DFT results

When orthorhombic Ti3Ru4Pt (Pmmm, #47) is calculated with MACE-MPA-0 (machine-learned potential) (remark: doubtful: the cell is unstable against strain in DFT), the VRH shear modulus G is 83.54 GPa, the polycrystalline Young's modulus (Hill) is 224.8 GPa, the Poisson's ratio νH in the Hill approximation is 0.345, the longitudinal wave velocity of the polycrystalline aggregate is 5.793 km/s, the transverse elastic wave velocity in the polycrystal is 2.816 km/s and the Debye temperature from elastic constants is 385.1 K.
We ran r2SCAN on tetragonal PdPtCuAu (P4mm, #99) and found that its width of the hyperbolic region is 0.00 eV and its average interband dielectric loss factor ε″ over the 800–2500 nm band is 42.
When substitutional Mo on the vanadium site in apatite-type Sr5V3O12F is calculated with r2SCAN with HSE06 band edges, the ε(+/0) − Ev is 4.38 eV, the Ec − ε(+/0) is 1.28 eV, the ε(0/-) − Ev is 5.23 eV and the Ec − ε(0/-) is 0.43 eV.
We ran PBEsol on rhombohedral PbZrO3 (R-3, #148) (+1.5% uniaxial strain along [0001], other dimensions held) (remark: doubtful: it relaxed to a cell whose proportions differ from the given one's by over 8%) and found that its electron effective mass is 0.98 m0.